Calculated properties

| Formula | Space group | Method | Computed bandgap [eV] |
|---|---|---|---|
| tetragonal EuCu4P3 | P4/mmm, tetragonal | r2SCAN | 0.00 |